Calculated properties

Within r2SCAN meta-GGA, RbFe₂S₃ (space group Cmcm) is found to have a unit cell volume (Z = 4) of 581.5 Å³ and a volume per atom of 24.23 Å³.
HfVB₂ (space group Pmn2₁) was studied in DFT (PBEsol), where its unit cell volume (8 atoms) equals 86.20 Å³.
Cs₂Nb₂TeSSe₄ (space group P1) was studied in r2SCAN meta-GGA, where its unit cell volume equals 349.7 Å³, its number of formula units Z equals 1 and its volume per atom equals 34.97 Å³.
Within r2SCAN meta-GGA, Zr₇NbNi₄Pd₄Sn₈ (space group Imm2) is found to have a unit cell volume of 963.4 Å³, a number of atoms in the cell of 48 and a volume per atom of 20.07 Å³.
Ag₂CdSiSSe₃ (space group Cm) was studied in DFT (PBEsol), where its unit cell volume (Z = 2) equals 385.1 Å³ and its volume per atom equals 24.07 Å³.
YRuGa (space group P6̄m2) was studied in vdW-DF2, where its unit cell volume (Z = 1) equals 63.83 Å³.
Within PET-MAD-S 1.6 (machine-learned potential), AgCuIn₂S₄ (space group I4̄2m) is found to have a unit cell volume of 364.7 Å³ and a number of atoms in the cell of 16.
ScPtSn (space group P6̄2m) was studied in DFT (PBEsol), where its unit cell volume (Z = 3) equals 172.0 Å³.
Within HSE06 hybrid DFT, Bi₂MoO₆ (space group Fmm2) is found to have a unit cell volume (Z = 4) of 518.4 Å³.
Within r2SCAN+U, Ba₁₆Co₁₅FeO₄₈ (space group P1) is found to have a unit cell volume of 1068 Å³, a number of atoms in the cell of 80 and a volume per atom of 13.35 Å³.
Within r2SCAN meta-GGA, HfSiC₂ (space group Pmn2₁) is found to have a unit cell volume of 91.29 Å³ and a number of formula units Z of 2.
Hf₃AlC₂ (space group R3̄m) was studied in r2SCAN meta-GGA, where its unit cell volume (hexagonal axes, Z = 6) equals 548.6 Å³ and its volume per atom equals 15.24 Å³.
Within DFT (PBEsol), tin dioxide (SnO₂) (space group P3₂21) is found to have a unit cell volume of 148.0 Å³ and a number of formula units Z of 3.
Within DFT (PBE), KAu₃S₂ (space group C2/m) is found to have a unit cell volume (24 atoms) of 678.1 Å³ and a volume per atom of 28.25 Å³.
Within r2SCAN+rVV10, KMg4BiP2 (space group R-3m) is found to have a unit cell volume (hexagonal axes) of 618.2 Å³ and a number of formula units Z of 3.
Within PET-OMat-S (machine-learned potential), ordered Ga₀.₅Al₀.₅Se (space group Pnma) is found to have a unit cell volume of 408.3 Å³ and a number of atoms in the cell of 16.
TiPd₈Cu₂ (space group C2/m) was studied in r2SCAN meta-GGA, where its unit cell volume equals 315.3 Å³ and its number of atoms in the cell equals 22.
Sr₂AgIn₆ (space group P3̄m1) was studied in r2SCAN meta-GGA, where its unit cell volume equals 244.7 Å³ and its number of atoms in the cell equals 9.
Within optPBE-vdW, Hf₇Ni₆ (space group R3̄m) is found to have a unit cell volume (hexagonal axes, 39 atoms) of 637.4 Å³.
Within optB86b-vdW, SiAsS (space group P1̄) is found to have a unit cell volume (Z = 2) of 137.9 Å³.
Fr₂N₂Br (space group C2/m) was studied in r2SCAN meta-GGA, where its unit cell volume (Z = 2) equals 370.1 Å³.
Within r2SCAN meta-GGA, Nb₄Co₃ (space group P6/mmm) is found to have a unit cell volume of 100.9 Å³, a number of atoms in the cell of 7 and a volume per atom of 14.41 Å³.
Within r2SCAN+rVV10, CH₈N₄O₄S (space group P1̄) is found to have a unit cell volume (36 atoms) of 304.6 Å³ and a volume per atom of 8.462 Å³.
D03 triiron aluminide was studied in OFR2, where its unit cell volume equals 184.5 Å³ and its number of formula units Z equals 4.